Calculated properties

- calcium aluminum phosphide Ca3Al2P4 (space group No. 15): AMSET without the carriers' screening of phonons (r2SCAN's bands fitted to HSE06's, with spin-orbit coupling) p-type carrier mobility at 600 K computed with AMSET 24 cm²/Vs, (S²σ)_max for hole doping (AMSET, T = 600 K) 3.9 μW/(cm K²), Seebeck coefficient calculated with AMSET at 600 K and a hole concentration of 10¹⁹ cm⁻³ 282 μV K⁻¹, peak p-type ZT at 600 K with an assumed lattice thermal conductivity 0.20, second-best-axis μ_p at 600 K computed with AMSET 15 cm²/Vs, 1/τ_POP (holes, pure crystal, 600 K) 150.6 per ps
- Ga4SiSb2Se (space group No. 121): AMSET without the carriers' screening of phonons (r2SCAN's bands fitted to HSE06's, with spin-orbit coupling) p-type carrier mobility at 600 K computed with AMSET 131 cm²/Vs, (S²σ)_max for hole doping (AMSET, T = 600 K) 32.3 μW/(cm K²), Seebeck coefficient calculated with AMSET at 600 K and a hole concentration of 10¹⁹ cm⁻³ 324 μV K⁻¹, peak p-type ZT at 600 K with an assumed lattice thermal conductivity 0.92, second-best-axis μ_p at 600 K computed with AMSET 142 cm²/Vs, 1/τ_POP (holes, pure crystal, 600 K) 29.2 per ps
- actinium arsenide AcAs (space group No. 225): AMSET without the carriers' screening of phonons (r2SCAN's bands fitted to HSE06's, with spin-orbit coupling) p-type carrier mobility at 600 K computed with AMSET 39 cm²/Vs, (S²σ)_max for hole doping (AMSET, T = 600 K) 26.5 μW/(cm K²), Seebeck coefficient calculated with AMSET at 600 K and a hole concentration of 10¹⁹ cm⁻³ 278 μV K⁻¹, peak p-type ZT at 600 K with an assumed lattice thermal conductivity 0.66, second-best-axis μ_p at 600 K computed with AMSET 39 cm²/Vs, 1/τ_POP (holes, pure crystal, 600 K) 133.5 per ps